Simulation summary

Within HISS, orthorhombic Fe-Pt-Ni compound FePtNi14 (Amm2) is found to have a DOS within ~0.4 eV of E_F of 0.223 states/eV per atom, a DOS spin polarization near E_F of -6.81 % and a maximum atom-resolved spin moment of 3.373 Bohr magnetons.
hexagonal Ca4OCl6 (P6_3mc) was studied in r2SCAN meta-GGA, where its mean on-site force constant Φ_ii of Ca equals 88 N/m, its mean on-site force constant Φ_ii of O equals 150 N/m and its mean on-site force constant Φ_ii of Cl equals 58 N/m.